Calculated properties

| Formula | Space group | Functional | Result |
|---|---|---|---|
| Sc3Zn4Si2 | No. 189 | vdW-DF-cx | volume of the unit cell (Z = 1) 146.6 Å³ |
| ZnBe3Te4 | No. 215 | DFT-r2SCAN | unit cell volume 192.8 Å³; number of formula units Z 1; volume per atom 24.10 Å³ |